DFT results

r2SCAN run on post-perovskite calcium stannate, calculated at 300 K finished: frequency below which heat is carried in 100 nm grains (50%) = 127 cm-1, frequency below which heat is carried in 100 nm grains (90%) = 303 cm-1
HSEsol+SOC run on LaWN₂ (lanthanum tungsten nitride) (P4/mmm, tetragonal) finished: density of states within about 0.2 eV of the Fermi level = 0.283 states/eV per atom, mean Fermi velocity = 7.596 10⁵ m/s
HSE06 + spin-orbit coupling run on Si₀.₀₃₁₂₅Ge₀.₈₇₅Sn₀.₀₉₃₇₅–Si₁₋ₓGeₓ (x = 0.25) heterointerface grown on Ge₀.₉₆₈₇₅Sn₀.₀₃₁₂₅(001) finished: electron barrier from the first layer into the second = -0.559 eV, hole barrier from the first layer into the second = 0.488 eV, calculated first layer's gap = 0.527 eV, calculated second layer's gap = 0.456 eV
r2SCAN run on Ti2NiAl3 (P63/mmc) finished: electrons per atom (filled shells, Ti 3d) = 2.9, band centre from the Fermi level (filled shells, Ti 3d) = -1.54 eV, electrons per atom (filled shells, Ni 3d) = 8.9, band centre from the Fermi level (filled shells, Ni 3d) = -2.30 eV, electrons per atom (filled shells, Al 3p) = 2.5, band centre from the Fermi level (filled shells, Al 3p) = -3.55 eV
HSE06 run on Ge₃₃.₃₃O₆₆.₆₇ glass, C-on-Ge substitution (remark: this method missed its lab check; a learned potential made the glass; only 3 of 6 sites gave a value) finished: standard deviation over sites of the vertical level above valence band (charge -1 to 0) = 0.69 eV
r2SCAN run on Ni2RhZnN (P4/mmm) finished: volume = 11.2 Å³/atom
r2SCAN+rVV10 run on C₈H₆N₄O₂ (P2₁/c, monoclinic) finished: mean electron effective mass = 7.10 m_e
r2SCAN run on ScMo₂Fe₉ intermetallic (R3̄m, rhombohedral) finished: field gradient Vzz (Sc) = 2.97 ×10²¹ V/m², field gradient's asymmetry (Sc) = 0.00, quadrupole coupling size (Sc) = 15.8 MHz, highest NQR line (Sc) = 3.39 MHz, field gradient Vzz (Mo) = 4.20 ×10²¹ V/m², field gradient's asymmetry (Mo) = 0.00
r2SCAN run on Ti₂Co₃Pt₃ intermetallic (Pmmm, orthorhombic) finished: largest atomic moment = 1.65 μB, magnetisation = 0.29 T, size of the spin polarisation at Fermi level = 81 %, lead of parallel spins over the best other order = 54 meV per magnetic atom
r2SCAN run on CeFe₂Si₂ (cerium iron silicide) (I4/mmm, tetragonal) finished: states at the Fermi level per eV per atom of its element (Ce 5d) = 0.26, states at the Fermi level per eV per atom of its element (Ce 4f) = 1.58, states at the Fermi level per eV per atom of its element (Fe 3d) = 0.25, states at the Fermi level per eV per atom of its element (Si 3p) = 0.10
r2SCAN run on Cu₄CrSe₄ (copper chromium selenide) (I4̄2m, tetragonal) finished: bulk modulus = 67 GPa
r2SCAN run on Ca₃V₂O₈ (calcium orthovanadate) (C2/m, monoclinic) finished: density = 3.46 g/cm³, energy above competing phases = 0 meV/atom, cohesive energy = 6.02 eV/atom; vs expt.: Ca3V2O8 (R3c): density 3.177 g/cm³ (X-ray density)
r2SCAN+rVV10 run on Nb₃Si₂ (110)/TiAlN₂ (001) [rock salt (100)] interface finished: work of separation = 2.94 J/m², shortest distance across = 2.27 Å, contact potential = 2.89 eV
r2SCAN run on Mo₆GaGe (molybdenum gallium germanide) (Pm3̄, cubic) finished: formation energy = -0.18 eV/atom
PBEsol+DMFT run on PdS (palladium sulfide) (P6₃/mmc, hexagonal) finished: largest lasting moment of a d shell in the paramagnet = 0.073 μB, largest instantaneous moment of a d shell = 0.930 μB, mass enhancement of the quasiparticles = 1.122
r2SCAN run on Tl₈Bi intermetallic (I4/mmm, tetragonal) finished: interband ε2 (3 eV) = 8.6, interband ε2 (5 eV) = 3.8
PET-OMat-S (machine-learned potential) run on Co₄MgIn₃ intermetallic (P4/mmm, tetragonal) finished: shear modulus (Hill average) = 56.84 GPa, Young's modulus (Hill average) = 146.1 GPa, elastic constant C11 = 156.0 GPa, elastic constant C12 = 94.87 GPa, elastic constant C13 = 88.13 GPa, elastic constant C33 = 166.0 GPa
MACE-MPA-0 (machine-learned potential) run on TaNi₅ intermetallic (P6̄2m, hexagonal), -3% axial strain in the [0001] direction finished: lowest optical phonon at the zone centre (negative if imaginary) = 134.1 cm⁻¹
HSE06 + spin-orbit coupling run on In0.1875Al0.125Ga0.6875N/Al0.5Ga0.5N on GaN(0001) finished: electron barrier from the first layer into the second = 0.925 eV, calculated first layer's gap = 2.76 eV, calculated second layer's gap = 4.12 eV
r2SCAN+rVV10 with HSE06 band edges run on CdCON₂H₄Cl₂ (P1̄, triclinic), F-on-O substitution, chemical potentials set by the host's decomposition products finished: formation energy with Fermi level in mid gap = 1.79 eV
r2SCAN run on RbMgSb (rubidium magnesium antimonide) (P4/nmm, tetragonal) finished: shear modulus = 14 GPa, Young's modulus = 35 GPa
r2SCAN run on ZrNiRuIn intermetallic (F4̄3m, cubic) finished: interband ε2 (0.5 eV) = 47, interband ε2 (0.75 eV) = 37, interband ε2 (1 eV) = 17, interband ε2 (1.25 eV) = 25, interband ε2 (1.5 eV) = 21, interband ε2 (2 eV) = 19
GW (G0W0 from r2SCAN) run on AuBS₂ (C2/c, monoclinic) finished: calculated least direct gap = 3.04 eV, quasiparticle weight at valence top = 0.78, quasiparticle weight at conduction bottom = 0.80, calculated band gap with spin-orbit coupling = 2.57 eV, calculated least direct gap with spin-orbit coupling = 2.93 eV
HSE06 + spin-orbit coupling run on Al₀.₁₂₅Ga₀.₈₇₅As₀.₆₂₅Sb₀.₃₇₅–InₓAl₁₋ₓAs (x = 0.6875) heterointerface grown on InP(110) finished: electron barrier from the first layer into the second = -0.122 eV, hole barrier from the first layer into the second = 0.392 eV, calculated first layer's gap = 0.754 eV, calculated second layer's gap = 1.024 eV
r2SCAN with HSE06 band edges run on Ruddlesden-Popper Sr₂HfO₄ (I4/mmm, tetragonal), O-site vacancy, Wyck. 4e, frac. coords [0, 0, 0.16] (remark: further charges may be stable; The perfect crystal gains by a distortion that a defect or a carrier set off in another calculation, so it is probably unstable at 0 K, and these numbers are for the undistorted form) finished: unpaired electrons (charge +2) = 0.00, unpaired electrons (charge +1) = 1, unpaired electrons (charge 0) = 0.00
r2SCAN run on Sc₄Pd₂AgZn intermetallic (R3̄m, rhombohedral) finished: absorption of a small sphere in water (400 to 700 nm) = 27 μm²/μm³, absorption of a small sphere in water (700 to 1350 nm) = 9.0 μm²/μm³
r2SCAN run on Zr₂TiNb intermetallic (Fm3̄m, cubic) finished: interband ε2 (3 eV) = 15, interband ε2 (5 eV) = 13
r2SCAN + spin-orbit coupling run on RhSbS (P2₁3, cubic), mobile holes (h⁺) (remark: The undoped crystal's own electrons and holes change the coefficient by 10 μV/K or more up to 10¹⁸ per cm³ at 900 K, and the second set's often at heavier doping and lower temperature too. Those values hang on the gap, and on giving electrons and holes the same relaxation time. r2SCAN usually makes a gap too narrow. HSE06 gives these bands a gap of 1.43 eV) finished: Seebeck coefficient at 600 K (doping 1e+18 per cm³) = 659 μV/K, Seebeck coefficient at 600 K (doping 1e+19 per cm³) = 461 μV/K, Seebeck coefficient at 600 K (doping 1e+20 per cm³) = 270 μV/K, Seebeck coefficient at 600 K (doping 1e+21 per cm³) = 111 μV/K
r2SCAN+rVV10 run on C₉H₇N₃OS (P1̄, triclinic) finished: energy above hull = 208 meV/atom, cohesive energy = 5.14 eV/atom, density = 1.59 g/cm³
r2SCAN+rVV10 run on c-BN (110)/Ti (0001) interface (remark: this method missed its lab check) finished: static permittivity of the film along the normal = 7.14
r2SCAN run on Pr₂AuP₂O (C2/m, monoclinic) finished: reflectance (450 nm) = 36 %, reflectance (550 nm) = 38 %, reflectance (633 nm) = 35 %, reflectance (650 nm) = 36 %
TPSSh run on Y₃Sc₂InN₆ (yttrium scandium indium nitride) (C2/m, monoclinic), +3.6% axial strain in the [010] direction finished: calculated smallest direct gap = 1.336 eV